First-principles data

When I$_{2}$Pt$_{2}$Te in I-4m2 (temperature: 300, doping: 19) is calculated with r²SCAN, the m*$_{cond}$ (10¹⁹ electrons/cm³, 300 K) is 0.42 mₑ, the n-type complexity factor N$_{v}$*K* at room temperature and n = 10¹⁹ cm⁻³ is 2.1, the maximum n-type power factor along the best axis at room temperature (τ = 10 fs) is 8.1 μW/(cm K²), the conductivity mass of holes (p = 10¹⁹ cm⁻³, T = 300 K) is 1.28 mₑ, the N$_{v}$*K* for 10¹⁹ holes/cm³ at room temperature is 5.0 and the peak thermoelectric power factor (PF) for holes along the most favourable axis at room temperature with a constant relaxation time of 10 fs is 28.5 μW/(cm K²).